compound; space group; functional; result
ThNbN2; R-3m; DFT (r2SCAN); "volume of the unit cell (hexagonal axes) 160.9 Å³; number of formula units Z 3; volume per atom 13.41 Å³"
cubic perovskite BaNbO3; -; DFT (LDA); "cell volume 67.45 Å³; number of formula units Z 1"
cubic H6KLaRu; F-43m; DFT (r2SCAN); "unit cell volume 428.0 Å³; number of formula units Z 4"
monoclinic BiSe6Si2; P21/c; r2SCAN+rVV10; volume of the conventional unit cell (72 atoms) 2064 Å³
Pt2Se3Te; P3m1; PBE+D3(BJ); "unit-cell volume 124.6 Å³; number of formula units Z 1"
ScZrNbAl3; R3m; DFT (r2SCAN); "cell volume V (hexagonal axes) 339.5 Å³; number of atoms in the cell 18; volume per atom 18.86 Å³"
tetragonal In2Ni; I4/mcm; PET-OMat-S (machine-learned potential); "cell volume V 228.4 Å³; number of atoms in the cell 12"
trigonal HgPb5Se3Te3; P3m1; DFT (PBEsol); volume of the unit cell (Z = 1) 356.7 Å³
SrCaZr2O6; I-42m; MACE-MPA-0 (machine-learned potential); "unit cell volume (20 atoms) 280.4 Å³; volume per atom 14.02 Å³"
trigonal AlRu2Si2; P-3m1; AM05; "unit cell volume (Z = 1) 70.99 Å³; volume per atom 14.20 Å³"
tetragonal BrCs2I5Zr; I4mm; r2SCAN+rVV10; cell volume (Z = 2) 759.4 Å³
Sn; Pa-3; DFT (r2SCAN); "unit cell volume 227.8 Å³; number of atoms in the cell 8"
TcAg2Zn; P-3m1; DFT (r2SCAN); volume of the unit cell (Z = 20) 1247 Å³
orthorhombic F3P; Ama2; rVV10; "unit cell volume 267.4 Å³; number of atoms in the cell 16"
RuRh; P-6m2; DFT (r2SCAN); "cell volume V 27.20 Å³; number of atoms in the cell 2; volume per atom 13.60 Å³"
ThOS; P4/nmm; hybrid DFT (HSE06); cell volume V (6 atoms) 105.7 Å³
monoclinic Ga3InP4; Cm; DFT (PBE); "volume of the conventional unit cell 358.2 Å³; number of atoms in the cell 16"
monoclinic Ge32Sc15Y; Cm; DFT (r2SCAN); "unit-cell volume 1785 Å³; number of formula units Z 2"
tetragonal AlC2Co4Fe2Ga; I4/mmm; DFT (PBEsol); cell volume (20 atoms) 200.5 Å³
orthorhombic CN2V2Zr; Imm2; r2SCAN+rVV10; unit cell volume (Z = 2) 120.2 Å³
tetragonal Ba3In2O6; I4/mmm; MACE-MPA-0 (machine-learned potential); cell volume (22 atoms) 398.3 Å³
Ca2ScTaO6; P4/mmm; WC; conventional cell volume (10 atoms) 127.4 Å³
rhombohedral AgAl4; R-3m; HSEsol; "volume of the unit cell (hexagonal axes) 242.5 Å³; number of formula units Z 3; volume per atom 16.16 Å³"
triclinic Al3GaO12Y4; P-1; hybrid DFT (HSE06); "unit cell volume 206.9 Å³; number of atoms in the cell 20"